Calculated properties

Formula, Symmetry, Functional, Magnetization M [μB/atom]
orthorhombic BaCu2S2, #62, HSE06, 0.00
NbCrB4, P6/mmm, r2SCAN, 0.00
TaNbO5, P-1, r2SCAN, 0.00
orthorhombic CeYTe6, #38, r2SCAN+rVV10, 0.10
monoclinic Co8Pt3, #12, r2SCAN+rVV10, 1.49
tetragonal LiBaAgVSe4, #82, vdW-DF-cx, 0.12
Ruddlesden-Popper Ca2MnO4, #142, r2SCAN+U, 0.00
orthorhombic Fe3Te2Se, #35, r2SCAN+rVV10, 0.00
hexagonal W2Se3S, #187, HSE06+D3, 0.00
tetragonal MnInAlS4, #82, r2SCAN, 0.00
monoclinic CsBeNpTe3, #11, r2SCAN+rVV10, 0.00
PtAuInBi, P21/m, r2SCAN, 0.00